First-principles data

Calculations on tetragonal In4Se (I4/m, no. 87) with r2SCAN+rVV10 yield a real permittivity ε′ at 633 nm of -12 and an imaginary part of the dielectric constant at a wavelength of 633 nm of 32.